Computed values

We ran r2SCAN on Y2In2Al (space group C2/m) and found that its elastic constant C46 is -2.0 GPa.

We ran r2SCAN on orthorhombic Ba₃In₂Ge₂ (space group #71) and found that its elastic constant C44 is 18.7 GPa, its elastic constant C55 is 14.1 GPa and its elastic constant C66 is 27.6 GPa.